DFT results

[r2SCAN shifted to the HSE06 gap] PbCrOsO6 [No. 149]: theoretical absorption edge offset above Eg = 0.02 eV, energy at which direct absorption first reaches 10 per micrometre = 0.97 eV, linear absorption coefficient (direct transitions, 589 nm) = 20 per μm, theoretical maximum power conversion efficiency of a 0.5 μm thick solar cell from direct absorption = 23.6 %
[r2SCAN shifted to the HSE06 gap] Ca2CeS4 [Pbam]: theoretical absorption edge offset above Eg = 0.26 eV, energy at which direct absorption first reaches 10 per micrometre = 2.89 eV, linear absorption coefficient (direct transitions, 589 nm) = 0.00 per μm, theoretical maximum power conversion efficiency of a 0.5 μm thick solar cell from direct absorption = 11.8 %
[r2SCAN+U shifted to the HSE06 gap] V5W3O20 [No. 1]: theoretical absorption edge offset above Eg = 0.21 eV, energy at which direct absorption first reaches 10 per micrometre = 2.17 eV, linear absorption coefficient (direct transitions, 589 nm) = 6.2 per μm, theoretical maximum power conversion efficiency of a 0.5 μm thick solar cell from direct absorption = 12.0 %
[r2SCAN shifted to the HSE06 gap] LiTaSeS [No. 186]: theoretical absorption edge offset above Eg = 0.93 eV, energy at which direct absorption first reaches 10 per micrometre = 2.02 eV, theoretical maximum power conversion efficiency of a 0.5 μm thick solar cell from direct absorption = 10.1 %
[r2SCAN+U+rVV10 shifted to the HSE06 gap] K2VBr6 [No. 12]: theoretical absorption edge offset above Eg = 0.07 eV, energy at which direct absorption first reaches 10 per micrometre = 1.85 eV, linear absorption coefficient (direct transitions, 589 nm) = 19 per μm, theoretical maximum power conversion efficiency of a 0.5 μm thick solar cell from direct absorption = 27.8 %
[r2SCAN+U shifted to the HSE06 gap] Na6MnF12 [No. 2]: theoretical absorption edge offset above Eg = 0.01 eV, energy at which direct absorption first reaches 10 per micrometre = 2.40 eV, linear absorption coefficient (direct transitions, 589 nm) = 0.00 per μm, theoretical maximum power conversion efficiency of a 0.5 μm thick solar cell from direct absorption = 15.3 %
[r2SCAN+rVV10 shifted to the HSE06 gap] Ca4Bi2O [I4/mmm]: theoretical absorption edge offset above Eg = 0.32 eV, energy at which direct absorption first reaches 10 per micrometre = 2.19 eV, linear absorption coefficient (direct transitions, 589 nm) = 6.7 per μm, theoretical maximum power conversion efficiency of a 0.5 μm thick solar cell from direct absorption = 21.6 %
[r2SCAN+rVV10 shifted to the HSE06 gap] Y2OBr3 [C2/m]: theoretical absorption edge offset above Eg = 0.08 eV, energy at which direct absorption first reaches 10 per micrometre = 1.81 eV, theoretical maximum power conversion efficiency of a 0.5 μm thick solar cell from direct absorption = 29.1 %
[r2SCAN+rVV10 shifted to the HSE06 gap] CsRbAu2ZrTe4 [No. 3]: theoretical absorption edge offset above Eg = 0.33 eV, energy at which direct absorption first reaches 10 per micrometre = 2.39 eV, linear absorption coefficient (direct transitions, 589 nm) = 0.00 per μm, theoretical maximum power conversion efficiency of a 0.5 μm thick solar cell from direct absorption = 16.1 %
[r2SCAN+U+rVV10 shifted to the HSE06 gap] FeCrO2Cl2 [No. 25]: theoretical absorption edge offset above Eg = 0.58 eV, energy at which direct absorption first reaches 10 per micrometre = 3.63 eV, linear absorption coefficient (direct transitions, 589 nm) = 0.00 per μm, theoretical maximum power conversion efficiency of a 0.5 μm thick solar cell from direct absorption = 3.7 %
[r2SCAN+rVV10 shifted to the HSE06 gap] NbS2Cl2 [C2/m]: theoretical absorption edge offset above Eg = 0.48 eV, energy at which direct absorption first reaches 10 per micrometre = 3.67 eV, linear absorption coefficient (direct transitions, 589 nm) = 0.00 per μm, theoretical maximum power conversion efficiency of a 0.5 μm thick solar cell from direct absorption = 8.1 %
[r2SCAN shifted to the HSE06 gap + SOC] Cs2Pt3Po4 [No. 69]: theoretical absorption edge offset above Eg = 0.18 eV, energy at which direct absorption first reaches 10 per micrometre = 1.42 eV, linear absorption coefficient (direct transitions, 589 nm) = 32 per μm, theoretical maximum power conversion efficiency of a 0.5 μm thick solar cell from direct absorption = 24.8 %
[r2SCAN+rVV10 shifted to the HSE06 gap] Gd4Te3Se4 [No. 12]: theoretical absorption edge offset above Eg = 0.14 eV, energy at which direct absorption first reaches 10 per micrometre = 2.70 eV, linear absorption coefficient (direct transitions, 589 nm) = 0.00 per μm, theoretical maximum power conversion efficiency of a 0.5 μm thick solar cell from direct absorption = 16.2 %
[r2SCAN shifted to the HSE06 gap] TlCuHfSe3 [No. 63]: theoretical absorption edge offset above Eg = 0.10 eV, energy at which direct absorption first reaches 10 per micrometre = 2.50 eV, linear absorption coefficient (direct transitions, 589 nm) = 5.2 per μm, theoretical maximum power conversion efficiency of a 0.5 μm thick solar cell from direct absorption = 29.6 %
[r2SCAN shifted to the HSE06 gap] Rb2ThRe2N6 [No. 12]: theoretical absorption edge offset above Eg = 0.75 eV, energy at which direct absorption first reaches 10 per micrometre = 3.26 eV, linear absorption coefficient (direct transitions, 589 nm) = 0.00 per μm, theoretical maximum power conversion efficiency of a 0.5 μm thick solar cell from direct absorption = 4.9 %
[r2SCAN shifted to the HSE06 gap] Ba2CuIrO6 [No. 87]: theoretical absorption edge offset above Eg = 0.16 eV, energy at which direct absorption first reaches 10 per micrometre = 2.10 eV, linear absorption coefficient (direct transitions, 589 nm) = 11 per μm, theoretical maximum power conversion efficiency of a 0.5 μm thick solar cell from direct absorption = 22.1 %
[r2SCAN+rVV10 shifted to the HSE06 gap] Na2CrSbTe4 [No. 10]: theoretical absorption edge offset above Eg = 0.34 eV, energy at which direct absorption first reaches 10 per micrometre = 1.76 eV, linear absorption coefficient (direct transitions, 589 nm) = 34 per μm, theoretical maximum power conversion efficiency of a 0.5 μm thick solar cell from direct absorption = 3.6 %
[r2SCAN+U shifted to the HSE06 gap] SrMg30TiO32 [No. 123]: theoretical absorption edge offset above Eg = 3.96 eV, energy at which direct absorption first reaches 10 per micrometre = 6.31 eV, linear absorption coefficient (direct transitions, 589 nm) = 0.0063 per μm, theoretical maximum power conversion efficiency of a 0.5 μm thick solar cell from direct absorption = 0.2 %
[r2SCAN+rVV10 shifted to the HSE06 gap] 3R-molybdenum sulfide selenide: theoretical absorption edge offset above Eg = 0.64 eV, energy at which direct absorption first reaches 10 per micrometre = 2.03 eV, linear absorption coefficient (direct transitions, 589 nm) = 14 per μm, theoretical maximum power conversion efficiency of a 0.5 μm thick solar cell from direct absorption = 13.9 %
[r2SCAN shifted to the HSE06 gap] ScCrPoO6 [No. 163]: theoretical absorption edge offset above Eg = 0.04 eV, energy at which direct absorption first reaches 10 per micrometre = 1.96 eV, linear absorption coefficient (direct transitions, 589 nm) = 29 per μm, theoretical maximum power conversion efficiency of a 0.5 μm thick solar cell from direct absorption = 28.0 %
[r2SCAN+rVV10 shifted to the HSE06 gap] Tb7RhI12 [No. 148] (remark: 4f levels left out): theoretical absorption edge offset above Eg = 0.05 eV, energy at which direct absorption first reaches 10 per micrometre = 0.91 eV, linear absorption coefficient (direct transitions, 589 nm) = 8.2 per μm, theoretical maximum power conversion efficiency of a 0.5 μm thick solar cell from direct absorption = 11.7 %
[r2SCAN+rVV10 shifted to the HSE06 gap] Cs2HgSiTe4 [I-42m]: theoretical absorption edge offset above Eg = 0.46 eV, energy at which direct absorption first reaches 10 per micrometre = 2.43 eV, linear absorption coefficient (direct transitions, 589 nm) = 1.0 per μm, theoretical maximum power conversion efficiency of a 0.5 μm thick solar cell from direct absorption = 16.3 %
[r2SCAN shifted to the HSE06 gap] calcium metaplumbate (CaPbO3) [No. 62]: theoretical absorption edge offset above Eg = 0.39 eV, energy at which direct absorption first reaches 10 per micrometre = 2.62 eV, linear absorption coefficient (direct transitions, 589 nm) = 1.1 per μm, theoretical maximum power conversion efficiency of a 0.5 μm thick solar cell from direct absorption = 16.2 %
[r2SCAN+U shifted to the HSE06 gap] iron uranate (FeUO4) [No. 29]: theoretical absorption edge offset above Eg = 0.03 eV, energy at which direct absorption first reaches 10 per micrometre = 2.74 eV, linear absorption coefficient (direct transitions, 589 nm) = 6.4 per μm, theoretical maximum power conversion efficiency of a 0.5 μm thick solar cell from direct absorption = 29.6 %